Simulation summary

| Formula | Symmetry | Method | Remark | Result |
|---|---|---|---|---|
| tetragonal Ca3CePt4 | No. 139 | r2SCAN | - | unit cell volume (16 atoms) 343.4 Å³ |
| orthorhombic Eu3Ga5 | No. 63 | PBE | - | unit cell volume 755.8 Å³; number of atoms in the cell 32 |
| rhombohedral AgRhTe2 | No. 166 | AM05 | - | unit cell volume (hexagonal axes) 322.4 Å³; number of formula units Z 3; volume per atom 26.87 Å³ |
| trigonal PoSbBr | No. 156 | HSE06+D3(BJ) | - | unit cell volume 94.81 Å³; number of atoms in the cell 3; volume per atom 31.60 Å³ |
| cubic SrNbO3 | - | PET-OMat-S (machine-learned potential) | - | unit cell volume (Z = 1) 68.38 Å³ |
| cubic CsPbCl3 | Pm-3m | PBEsol | - | unit cell volume 177.8 Å³; number of formula units Z 1; volume per atom 35.56 Å³ |
| rhombohedral TaC (tantalum(IV) carbide) | No. 166 | r2SCAN | - | unit cell volume (hexagonal axes) 666.0 Å³; number of formula units Z 30 |
| orthorhombic Nb2Cu2Ga3 | No. 63 | r2SCAN | - | unit cell volume 415.5 Å³; number of atoms in the cell 28; volume per atom 14.84 Å³ |
| cubic AgCu2In | No. 216 | r2SCAN | - | unit cell volume (Z = 4) 247.1 Å³ |
| HfPtS2Se2 | Pm | MACE-MPA-0+D3(BJ) (machine-learned potential) | - | unit cell volume 129.7 Å³; number of atoms in the cell 6 |
| trigonal PbZnSeTe | No. 156 | HSE06 | - | unit cell volume 399.1 Å³; number of formula units Z 3 |
| tetragonal Sr2In5Sn | No. 107 | r2SCAN | - | unit cell volume (Z = 2) 478.9 Å³ |
| L12 AuPd3 | Pm-3m | EAM (force field) | - | unit cell volume (4 atoms) 61.09 Å³; volume per atom 15.27 Å³ |
| CrRh2 | Cmcm | r2SCAN | - | unit cell volume (Z = 4) 155.1 Å³ |
| orthorhombic Mg2Zn2S3Se | No. 35 | GAM | - | unit cell volume 365.3 Å³; number of formula units Z 2 |
| rhombohedral NiVF6 | No. 148 | r2SCAN+U | - | unit cell volume (hexagonal axes) 287.8 Å³; number of formula units Z 3; volume per atom 11.99 Å³ |
| trigonal InGaAlSb3 | No. 156 | PBEsol | - | unit cell volume (Z = 1) 184.4 Å³; volume per atom 30.74 Å³ |
| trigonal FeMn2 | No. 164 | PBE | doubtful | unit cell volume (Z = 1) 31.68 Å³; volume per atom 10.56 Å³ |
| orthorhombic ScInGa2Se6 | No. 44 | r2SCANh | - | unit cell volume 1000 Å³; number of atoms in the cell 40 |
| orthorhombic KLaZr2O6 | No. 25 | PBEsol | - | unit cell volume (Z = 1) 140.4 Å³; volume per atom 14.04 Å³ |
| rhombohedral Pd3Pb4 | No. 166 | r2SCAN | - | unit cell volume (hexagonal axes) 495.8 Å³; number of atoms in the cell 21 |
| hexagonal Sr2Pd6Cu3Ag | No. 187 | r2SCAN | - | unit cell volume 217.0 Å³; number of atoms in the cell 12 |
| cubic Ga7AlAs8 | No. 216 | r2SCAN | - | unit cell volume 1457 Å³; number of formula units Z 4 |
| hexagonal Ni2C | No. 194 | SevenNet-0 (machine-learned potential) | - | unit cell volume 56.12 Å³; number of formula units Z 2 |